Sc4AuZn3 (P4/mmm, no. 123) by r2SCAN → bulk elastic modulus 90 GPa
Sr2Ir2Sn (C2/c, no. 15) by PBEsol → bulk elastic modulus 79 GPa
Ti2TaWCo8Ni4 (Fmm2, no. 42) by EAM (force field) → bulk elastic modulus 174 GPa
Sr2MoO4 (Pbca, no. 61) by r2SCAN+U → bulk elastic modulus 131 GPa
La2Mg4NiAg (Amm2) by r2SCAN → bulk elastic modulus 50 GPa
CrPt2In (P4/mmm, no. 123) by r2SCAN → bulk elastic modulus 174 GPa
ZrSi (I41/amd, no. 141) by r2SCAN → bulk elastic modulus 149 GPa
Zr8Pd3Zn (P4/mmm) by r2SCAN → bulk elastic modulus 122 GPa
Mn5Al8 (C2/m, no. 12) by r2SCAN → bulk elastic modulus 100 GPa
NaAg4F5 (I4/m, no. 87) by r2SCAN+rVV10 → bulk elastic modulus 74 GPa
MgNi2In2 (P-3m1, no. 164) by r2SCAN → bulk elastic modulus 98 GPa
DyCuSn (P63/mmc, no. 194) by r2SCAN → bulk elastic modulus 82 GPa